With diffusion Monte Carlo on cohesion (with LDA's fixed nodes), we obtain for Sr2SeI2 (space group R-3m) a DMC cohesive energy of 3.87 eV/atom.